Computed values

formula & method & remark & result \\
\hline
cubic BeS(110)/rhombohedral Al2O3(01-12) heterojunction & r2SCAN+rVV10 with HSE06 band edges & - & valence offset (film less substrate) 3.02 eV; conduction offset (film less substrate) -1.10 eV \\
trigonal Ge2Sb2Te5(0001)/tetragonal Zr3GeO8(001) heterojunction & r2SCAN+rVV10 with HSE06 band edges & - & valence offset (film less substrate) 3.89 eV; conduction offset (film less substrate) -1.49 eV \\
F-43m BN(110) on Cmcm MgTi2O5(001), fit 3 & r2SCAN+rVV10 with HSE06 band edges & - & valence offset (film less substrate) 1.87 eV; conduction offset (film less substrate) 3.21 eV \\
tetragonal ZnSnP2(110)/tetragonal CuInS2(110) heterojunction & r2SCAN+rVV10 & not checked against measurements & valence offset (film less substrate) -0.14 eV; conduction offset (film less substrate) 0.80 eV \\
tetragonal SnO2(100)/cubic Si(111) heterojunction, coincidence cell 3 & r2SCAN+rVV10 with HSE06 band edges & - & valence offset (film less substrate) -2.75 eV; conduction offset (film less substrate) -1.01 eV \\
trigonal Li2CeP2(0001)/monoclinic V2O5(001) heterojunction & r2SCAN+rVV10 with HSE06 band edges & - & valence offset (film less substrate) 2.15 eV; conduction offset (film less substrate) 0.757 eV \\
TiO2(100) (P42/mnm)/orthorhombic LaOS(201) heterojunction & r2SCAN+rVV10 with HSE06 band edges & - & valence offset (film less substrate) -1.94 eV; conduction offset (film less substrate) -1.07 eV \\
tetragonal AgAlS2(101)/tetragonal CdSnP2(100) heterojunction & r2SCAN+rVV10 with HSE06 band edges & - & valence offset (film less substrate) -0.884 eV; conduction offset (film less substrate) 1.11 eV \\
stannite Ag2ZnSnS4(001)/rhombohedral NaInS2(10-14) heterojunction & r2SCAN+rVV10 with HSE06 band edges & - & valence offset (film less substrate) 0.895 eV; conduction offset (film less substrate) -0.584 eV \\
tetragonal CuGaSe2(101)/hexagonal InN(11-20) heterojunction & r2SCAN+rVV10 with HSE06 band edges & - & valence offset (film less substrate) 0.44 eV; conduction offset (film less substrate) 1.12 eV \\
tetragonal AlGaAs2(100) [zincblende (110)]/tetragonal CuAlSe2(110) heterojunction & HSE06 hybrid DFT & not checked against measurements & valence offset (film less substrate) 0.53 eV; conduction offset (film less substrate) -0.01 eV \\
tetragonal ThOSe(001)/trigonal La2O2S(0001) heterojunction, coincidence cell 2 & r2SCAN+rVV10 with HSE06 band edges & - & valence offset (film less substrate) -0.433 eV; conduction offset (film less substrate) -3.21 eV \\
F-43m AlP(100) on I41/a CaZnF4(001) & r2SCAN+rVV10 with HSE06 band edges & - & valence offset (film less substrate) 5.55 eV; conduction offset (film less substrate) -0.01 eV \\
rosiaite-type PbSb2O6(11-20)/TiO2(101) (P42/mnm) heterojunction & r2SCAN+rVV10 with HSE06 band edges & - & valence offset (film less substrate) -0.15 eV; conduction offset (film less substrate) -0.31 eV \\
P-43m Cu3TaS4(110) on Pnma LaFeO3(100) & r2SCAN+rVV10 with HSE06 band edges & - & valence offset (film less substrate) 1.44 eV; conduction offset (film less substrate) 0.63 eV \\
β-KBiS2(11-20)/orthorhombic Ag2SiO3(001) heterojunction & r2SCAN+rVV10 with HSE06 band edges & - & valence offset (film less substrate) -0.22 eV \\
I-42d CdSiAs2(110) on P-4m2 InGaP2(112) [zincblende (110)], fit 3 & HSE06 hybrid DFT & not checked against measurements & valence offset (film less substrate) 0.20 eV; conduction offset (film less substrate) -0.13 eV \\
cubic Si(110)/tetragonal CuAlSe2(110) heterojunction & r2SCAN+rVV10 with dielectric-dependent hybrid r2SCAN band edges & not checked against measurements & valence offset (film less substrate) 0.73 eV; conduction offset (film less substrate) -0.72 eV \\
α-Mg3Sb2(01-11)/tetragonal CuInSe2(110) heterojunction, coincidence cell 2 & r2SCAN+rVV10 with HSE06 band edges & - & valence offset (film less substrate) 0.232 eV; conduction offset (film less substrate) 0.00793 eV \\
Fm-3m RbBr(110) on Pnnm InS(100) & r2SCAN+rVV10 with HSE06 band edges & - & valence offset (film less substrate) 0.652 eV; conduction offset (film less substrate) 4.12 eV \\
tetragonal Ba3SiO5(110)/rhombohedral ZnSnF6(01-12) heterojunction & r2SCAN+rVV10 with HSE06 band edges & - & valence offset (film less substrate) 3.55 eV; conduction offset (film less substrate) 2.16 eV \\
rhombohedral RbHoS2(10-14)/zircon-type ZrSiO4(110) heterojunction & r2SCAN+rVV10 with HSE06 band edges & 4f levels left out & valence offset (film less substrate) 3.10 eV; conduction offset (film less substrate) -0.230 eV \\
orthorhombic LiC(112)/cubic BaF2(111) heterojunction & r2SCAN+rVV10 with HSE06 band edges & - & valence offset (film less substrate) 3.41 eV; conduction offset (film less substrate) -0.779 eV \\
F-43m AlP(110) on P-4m2 AlGaAs2(112) [zincblende (110)], fit 2 & r2SCAN+rVV10 with HSE06 band edges & not checked against measurements & valence offset (film less substrate) -1.01 eV; conduction offset (film less substrate) -0.50 eV \\
tetragonal InGaAs2(112) [zincblende (110)]/cubic InAs(110) heterojunction, coincidence cell 2 & r2SCAN+rVV10 & not checked against measurements & valence offset (film less substrate) 0.07 eV; conduction offset (film less substrate) 0.27 eV \\
orthorhombic GeAsSe(001)/orthorhombic Si2N2O(110) heterojunction & r2SCAN+rVV10 with HSE06 band edges & - & valence offset (film less substrate) 0.32 eV; conduction offset (film less substrate) -4.06 eV \\
trigonal SrZn2P2(10-11)/trigonal BaMg2Bi2(10-11) heterojunction & r2SCAN+rVV10 with HSE06 band edges & - & valence offset (film less substrate) -0.516 eV; conduction offset (film less substrate) 0.359 eV \\
SnSe(010) (Cmcm)/antifluorite K2Te(111) heterojunction & r2SCAN+rVV10 with HSE06 band edges & - & valence offset (film less substrate) 0.79 eV; conduction offset (film less substrate) -1.51 eV \\
rhombohedral MgTiO3(01-12)/hexagonal ZnO(11-20) heterojunction & r2SCAN+rVV10 with HSE06 band edges & - & valence offset (film less substrate) -0.849 eV; conduction offset (film less substrate) 1.90 eV \\
tetragonal MgSiAs2(101)/tetragonal CdSiAs2(101) heterojunction, coincidence cell 3 & r2SCAN+rVV10 & not checked against measurements & valence offset (film less substrate) -0.36 eV; conduction offset (film less substrate) -0.03 eV \\
tetragonal CdSnAs2(100)/chalcopyrite CuInTe2(001) heterojunction, coincidence cell 2 & r2SCAN+rVV10 with dielectric-dependent hybrid r2SCAN band edges & not checked against measurements & valence offset (film less substrate) -0.45 eV; conduction offset (film less substrate) -1.04 eV \\
cubic CaS(100)/rhombohedral Ba2NF(10-14) heterojunction & r2SCAN+rVV10 with HSE06 band edges & - & valence offset (film less substrate) -0.576 eV; conduction offset (film less substrate) 0.980 eV \\